First-principles data

* hexagonal SrSn5 (P6/mmm, No. 191): HSE cell volume V (6 atoms) 172.0 Å³
* rock-salt MgSe (Fm-3m, No. 225): GGA-PBEsol cell volume V (Z = 4) 161.8 Å³, volume per atom 20.23 Å³
* triclinic Si2MoWO10 (P-1, No. 2): SevenNet-0 (machine-learned potential) cell volume V 185.9 Å³, number of atoms in the cell 14
* tetragonal MnIr2Al3 (P4/mmm, No. 123): r²SCAN (remark: doubtful) cell volume V (6 atoms) 81.22 Å³
* tetragonal CaWO4 (I41/a, No. 88): HSE cell volume V 315.4 Å³, number of atoms in the cell 24
* monoclinic Y4AsC2Se (P2/m, No. 10): r2SCAN+SOC cell volume V 161.5 Å³, number of formula units Z 1
* C4H4I2CdN2 (C2/c): r2SCAN+D3(BJ) cell volume V 831.0 Å³, number of atoms in the cell 52
* tetragonal CaNb2Ru3 (P4/mmm, No. 123): rev-vdW-DF2 cell volume V 103.0 Å³, number of formula units Z 1, volume per atom 17.16 Å³
* rhombohedral Ti2Ru3Sb2 (R3m, No. 160): GGA-PBEsol cell volume V (hexagonal axes, Z = 3) 346.9 Å³
* monoclinic Sn2Ge7Si (Cm, No. 8): r2SCAN+SOC cell volume V 494.6 Å³, number of formula units Z 2
* orthorhombic Ti3GeO8 (C222, No. 21): r²SCAN cell volume V (Z = 2) 268.3 Å³, volume per atom 11.18 Å³
* rhombohedral InGa3PSb3 (R3m, No. 160): HSE cell volume V (hexagonal axes) 672.2 Å³, number of formula units Z 3
* hexagonal HfSe (P63/mmc, No. 194): SOGGA11 cell volume V (4 atoms) 78.10 Å³, volume per atom 19.52 Å³
* rhombohedral GaAl12 (R-3, No. 148): r²SCAN cell volume V (hexagonal axes, Z = 3) 623.6 Å³
* monoclinic Mg2V2O7 (C2/m, No. 12): HSE cell volume V (Z = 2) 265.2 Å³
* trigonal HgZnSSe (P3m1, No. 156): Stillinger-Weber (force field) cell volume V 95.07 Å³, number of formula units Z 1
* rhombohedral LuScSbBi (R3m, No. 160): GGA-PBE cell volume V (hexagonal axes, 12 atoms) 333.9 Å³
* tetragonal In2GaAl5As8 (P-42m, No. 111): r2SCAN+rVV10 cell volume V 382.2 Å³, number of formula units Z 1, volume per atom 23.89 Å³
* rhombohedral KInO2 (R-3m, No. 166): HSE06+D3 cell volume V (hexagonal axes, Z = 3) 167.5 Å³
* monoclinic Sr2Ge3O8 (C2/m, No. 12): HSE cell volume V (26 atoms) 328.5 Å³
* orthorhombic ZrMo2O8: r²SCAN cell volume V 398.9 Å³, number of formula units Z 2
* cubic RhPdCuAl (F-43m, No. 216): r²SCAN cell volume V 211.3 Å³, number of formula units Z 4
* hexagonal ThFe3Co2 (P6/mmm, No. 191): r2SCAN+rVV10 cell volume V (6 atoms) 89.22 Å³
* trigonal Rb2PdPoO6 (P-3m1, No. 164): r²SCAN cell volume V 183.3 Å³, number of formula units Z 1